When tetragonal RbMgAgTe₂ (space group I-4m2) (ε_[001] = +1%, uniaxial) is calculated with DFT (r2SCAN), the softest optical mode frequency at q = 0 (negative if unstable) is 44.52 cm⁻¹, the ε∞ (isotropic average) is 5.366 and the mean long-wavelength refractive index is 2.316. When MoSe2 on HfS3 is calculated with r2SCAN+rVV10 with HSE06 band edges (remark: this method failed a lab check: barrier for holes), the barrier height for holes going from HfS₃ to MoSe₂ is -0.925 eV. We ran hybrid DFT (HSE06) on tetragonal BaTiO3 (space group P4mm) and found that its total magnetic moment per atom is 0.00 μB per atom. When copper on the magnesium site (Cu_Mg) in double perovskite MgLa₂GeO₆ (site fraction 1/4) is calculated with DSH, the calculated HOMO-LUMO gap is 6.883 eV, the net spin magnetisation per cell is 1 Bohr magnetons and the largest local spin magnetic moment μ_spin is 0.906 Bohr magnetons. When KGe3As3 (space group Pnma) is calculated with r2SCAN+rVV10, the energy spacing of the two uppermost valence bands is 0.16 eV. When trigonal Mg₂Al₂Te₂S₃ (space group P-3m1) is calculated with r2SCAN+rVV10, the energy above the ground-state hull is 34 meV atom⁻¹, the atomization energy per atom is 3.98 eV atom⁻¹, the mass density is 3.49 g/cm^3 and the formation energy E_f calculated with spin–orbit coupling (SOC) is -1.156 eV atom⁻¹. When trigonal Zn₄TaNbO₉ (space group P3c1) is calculated with WC (remark: doubtful: it includes the strain energy of another functional's geometry), the formation enthalpy is -2.27 eV atom⁻¹. We ran WC on tetragonal BaMg₂Si₂ (space group I4/mmm) (remark: doubtful: it includes the strain energy of another functional's geometry) and found that its formation enthalpy is -0.38 eV atom⁻¹.